DFT results

crystal; symmetry; theory; result
ZnHgS2; Pmn21; Stillinger-Weber (force field); "volume of the unit cell 178.7 Å³; number of atoms in the cell 8; volume per atom 22.34 Å³"
Li2RhScO4; P-3m1; LAK; "unit cell volume 99.34 Å³; number of formula units Z 1"
ZrAg2Cl6; P-31m; r²SCAN+D4; "unit cell volume 216.6 Å³; number of atoms in the cell 9"
ZrGeSb; P4/nmm; DFT-r2SCAN; unit cell volume (6 atoms) 127.1 Å³
CrSi2-type TaGe2; -; MACE-MPA-0 (machine-learned potential); "cell volume V 145.8 Å³; number of atoms in the cell 9; volume per atom 16.20 Å³"
t-HfO2; -; DFT-PBEsol; "conventional cell volume (6 atoms) 65.38 Å³; volume per atom 10.90 Å³"
AlIrLa; Pnma; DFT-r2SCAN; conventional cell volume (12 atoms) 252.1 Å³
antiperovskite SnSc3C; -; DFT-r2SCAN; volume of the unit cell (5 atoms) 92.50 Å³
In4Ag3CdLa4Mg4; P-43m; DFT-r2SCAN; "unit cell volume 403.5 Å³; number of formula units Z 1; volume per atom 25.22 Å³"
GaRu2V; P42/mmc; MACE-MPA-0 (machine-learned potential); "cell volume V 219.1 Å³; number of atoms in the cell 16"
PtLiH3; Pm-3m; DFT-PBEsol; "conventional cell volume 43.00 Å³; number of formula units Z 1"
BeHgO2; P41212; r²SCAN+rVV10; unit-cell volume (16 atoms) 175.0 Å³
CdAg2GeTe2Se2; C2; r²SCAN+rVV10; "unit cell volume 456.6 Å³; number of formula units Z 2"
Mo2VLu; P2/m; SevenNet-l3i5 (machine-learned potential); "conventional cell volume 69.40 Å³; number of atoms in the cell 4"
W5TiTa4; P4/mmm; DFT-PBEsol; "cell volume (Z = 1) 163.1 Å³; volume per atom 16.31 Å³"
Al2Ru3B2; Cmmm; DFT-PBEsol; unit cell volume (Z = 2) 154.7 Å³